{"compound": "GeHgLi₂Se₄", "space_group": "Pmn2₁", "method": "r²SCAN", "total magnetic moment [μB/formula unit]": 0.00}
{"compound": "I₈In₂Pd", "space_group": "C2/m", "method": "rev-vdW-DF2", "total magnetic moment [μB/formula unit]": 0.00}
{"compound": "Ca3Pm3TlGeN2", "space_group": "R-3m", "method": "r2SCAN+rVV10", "remark": "4f moments left out", "magnetic moment [μB/formula unit]": 0.00}
{"compound": "Ge₂La₃Mg₃Pd", "space_group": "P6̄2m", "method": "r²SCAN", "total magnetic moment [μB per formula unit]": 0.00}